DFT-r2SCAN run on Y2Ru2In (#127) finished: mean Bader basin volume (Y) = 15.8 Å³, mean Bader basin volume (Ru) = 24.8 Å³, mean Bader basin volume (In) = 25.0 Å³
DFT-r2SCAN run on Cu3InO3 (#2) finished: net moment = 0.00 μB/atom
DFT-r2SCAN run on ScMo (#74) finished: absorption of a small sphere in water (400 to 700 nm) = 11 μm²/μm³, absorption of a small sphere in water (700 to 1350 nm) = 4.5 μm²/μm³
DFT-r2SCAN run on Os2VSi (#225) (remark: the magnetic order is undecided) finished: largest atomic moment = 0.89 μB, magnetisation = 0.00 T, size of the spin polarisation at Fermi level = 0.00 %, lead of parallel spins over the best other order = -3 meV per magnetic atom
r2SCAN with HSE06 band edges run on Cu2GaBS4 (#82), N_S (remark: further charges may be stable) finished: zero phonon line (electron capture at charge 0) = 2.58 eV, relaxation energy (electron capture at charge 0) = 0.16 eV, mean phonon energy (electron capture at charge 0) = 66 meV, classical barrier to nonradiative capture (electron capture at charge 0) = 9.47 eV, emission peak if radiative (electron capture at charge 0) = 2.42 eV, emission width at 300 K (electron capture at charge 0) = 0.26 eV
DFT-PBEsol run on LaMo5O8 (#14) finished: bulk modulus = 208 GPa
DFT-r2SCAN run on Li5ReO5 (#12) finished: distance to the next valence band of its spin = 0.06 eV
DFT-r2SCAN run on CuMoC2O4NH5 (#2) finished: elastic constant (C11) = 41.7 GPa, elastic constant (C12) = 24.3 GPa, elastic constant (C13) = 18.5 GPa, elastic constant (C22) = 78.5 GPa, elastic constant (C23) = 32.2 GPa, elastic constant (C33) = 81.9 GPa
r2SCAN+U run on Rb2PuO2Br4 (#12) finished: other spins edge below the valence band top = 0.12 eV, other spins edge above the conduction band bottom = 0.33 eV
DFT-r2SCAN run on La2MnScS5 (Cmc21) finished: log moment slope with log volume = 0.21, hydrostatic bulk modulus = 73.9 GPa
DFT-r2SCAN run on Zn8Ga6Al (#148) finished: volume = 16.8 Å³/atom
r2SCAN+rVV10 run on Sr3Sc2HfAs6 (#12) finished: states at Fermi level with spin-orbit coupling = 0.41 per eV per atom
r2SCAN + spin-orbit coupling run on Mo2Te3Se (P3m1) (remark: The undoped crystal's own electrons and holes change the coefficient by 10 μV/K or more up to 10¹⁸ per cm³ at 600 K and up to 10¹⁹ at 900 K, and the second set's often at heavier doping and lower temperature too. Those values, of which some even have their sign reversed, hang on the gap, and on giving electrons and holes the same relaxation time. r2SCAN usually makes a gap too narrow. HSE06 gives these bands a gap of 0.95 eV) finished: undoped conductivity over relaxation time (a, 300 K) = 1.5e-05 ×10¹⁸ per Ω m s, undoped conductivity over relaxation time (a, 600 K) = 0.022 ×10¹⁸ per Ω m s, undoped conductivity over relaxation time (a, 900 K) = 0.31 ×10¹⁸ per Ω m s, undoped conductivity over relaxation time (c, 600 K) = 0.0023 ×10¹⁸ per Ω m s, undoped conductivity over relaxation time (c, 900 K) = 0.049 ×10¹⁸ per Ω m s
r2SCAN+rVV10 run on Ba2OS (#62) finished: nearest neighbours (Ba–O) = 2.50 Å, nearest neighbours (Ba–S) = 3.02 Å
r2SCAN+rVV10 run on SiSb4 (P21/m), no spin finished: energy of formation = 0.04 eV/atom
DFT-r2SCAN run on SmAgO2 (R-3m) finished: volume = 17.8 Å³/atom
DFT-r2SCAN run on amorphous Al0.5Si0.5O0.7N0.7 on Si (remark: a learned potential made the glass; this method failed its lab check) finished: insulator density = 2.599 g/cm³, insulator's optical permittivity = 3.024
DFT-r2SCAN run on Y2HfN3 (#71), Cl_i (remark: with one N atom pushed out of its site, sensitive to the k-mesh, with the framework broken) finished: binding energy of one added Cl atom = -4.47 eV
DFT-PBEsol run on SrRhSi6 (#123) finished: energy of formation = -0.37 eV/atom
r2SCAN+rVV10 run on orthorhombic Sb2S3(101) grown on cubic SiGe(110), fit 2 finished: work of separation = 1.09 J/m², shortest distance across = 2.14 Å, interface dipole = 0.286 eV
r2SCAN+rVV10 run on AuGa3O6 (#10) finished: energy of formation = -1.61 eV/atom
DFT-r2SCAN run on PbMgCd2F8 (#10) finished: electrons per atom (filled shells, F 2p) = 5.8, band centre from the valence band top (filled shells, F 2p) = -2.89 eV
r2SCAN with HSE06 band edges run on La on AlSb(001) (remark: this method failed a lab check: a barrier's change between two contacts on one III–V crystal; this method failed a lab check: a barrier's change between two nitrides or other such compounds on Si or Ge) finished: electron barrier = 0.43 eV, hole barrier = 1.14 eV
r2SCAN+rVV10 run on TbH2Br (#166), at a temperature of 300 K finished: lattice thermal conductivity = 8.9 W/(m K), isotopically pure lattice thermal conductivity = 9.0 W/(m K), lattice thermal conductivity in 100 nm grains = 6.1 W/(m K), lattice thermal diffusivity = 5.6 mm²/s, isochoric heat capacity = 1.58 MJ/(m³ K), heat capacity weighted anharmonic linewidth percent of frequency = 1.4
DFT-HSE06 run on platinum diselenide, Al_Pt in a sheet, 1 out of 12 finished: calculated widest gap near the Fermi level = 1.806 eV, calculated gap between filled and empty levels = 0.000 eV
r2SCAN+U run on CoBO3 (P-1) finished: nearest neighbours (B–O) = 1.36 Å, nearest neighbours (Co–O) = 1.76 Å
r2SCAN+rVV10 with HSE06 band edges run on 2H-tungsten disulphide (#194), C_i, under the most favorable growth conditions for the defect finished: formation energy with Fermi level at valence band top (charge +1) = 4.08 eV, formation energy with Fermi level at valence band top (charge 0) = 3.74 eV, formation energy with Fermi level at valence band top (charge -1) = 4.37 eV, formation energy with Fermi level at valence band top (charge -2) = 5.56 eV
DFT-r2SCAN run on C substituting for Si at the Si(110)/SiO2 interface (graded model), 0.8×10¹⁴ cm⁻² (remark: an idealized interface; this method failed its lab check) finished: segregation energy (from the interior of Si) = -0.47 eV, potential step from the dopant (rise of SiO2's bands against Si's) = 0.00 eV
TM run on Ba2SnPbO6 (#146) finished: hole mass (harmonic mean over directions) = 2.567 m_e
DFT-r2SCAN run on amorphous Mo54B30Ti10W6 (remark: a learned potential made the glass; this method failed its lab check) finished: total thermal conductivity (600 K) = 10.5 W/(m K)
DFT-r2SCAN run on La3PdZn2 (#123) finished: bulk modulus = 56 GPa
r2SCAN+rVV10 run on Ba2YScTe5 (#36) finished: nearest neighbours (Sc–Te) = 2.75 Å, nearest neighbours (Y–Te) = 3.08 Å, nearest neighbours (Ba–Te) = 3.38 Å